Na3NiRh3S8 (R-3m) was studied in r2SCAN meta-GGA, where its volume of the conventional unit cell (hexagonal axes, 45 atoms) equals 832.5 Å³ and its volume per atom equals 18.50 Å³. Sr4Nb2O9 (P63/m) was studied in r2SCANh, where its unit-cell volume (Z = 2) equals 467.7 Å³.